crystal & symmetry & method & net spin moment μ$_S$ from a spin-orbit calculation [μB per formula unit] \\
\hline
Rb$_2$PaIr$_3$O$_{12}$ & R-3m & r2SCAN & 0.31 \\
Na$_6$Hg$_3$F$_{14}$ & P3 & r2SCAN & 1.96 \\
Y6GaSb2 & P-62m & r2SCAN+rVV10 & 5.90 \\
V$_6$WMo$_3$ & P2$_1$/m & r2SCAN & 1.42 \\
V$_{12}$SnGe$_3$ & Pmmm & r2SCAN & 1.81 \\
K4LiPu3O12 & P1 & r2SCAN+U & 4.68 \\
Ba5PdAu & C2/c & r2SCAN & 0.63 \\
Mn$_5$Sn$_7$ & I4mm & r2SCAN & 10.96 \\